formula	symmetry	expt.	theory	remark	Debye temperature [K]
D019 Sc₃In	-	Debye temperature = 343 K (from elastic constants, sound velocity)	HSEsol	-	376
NaCl-type lanthanum mononitride	-	Debye temperature = 300 K (calorimetric)	PBE0	-	420
PtHg2	P4/mmm	Debye temperature = 167 K (tetragonal, from two-phase Hg63Pt37 sample, Mössbauer recoil-free fraction)	HSE06+D3	-	189
rhombohedral dibismuth tritelluride	-	Debye temperature = 155 K (calorimetric, near 0 K, from T^3 law)	HSE06+D3	-	185
NaAlGe	P4/nmm	-	DFT-HSE06	-	322
pyrite-type nickel diselenide	-	Debye temperature = 297 K (calorimetric)	DFT-HSE06	-	359
type-I clathrate Ba₄Cu₃Ge₂₀	-	Debye temperature = 283 K (clathrate, X-ray powder diffraction)	B3LYP	perhaps far from converged in the k-mesh	224
rock-salt NaCl	Fm-3m	Debye temperature = 320 K (near absolute zero)	HSEsol	-	318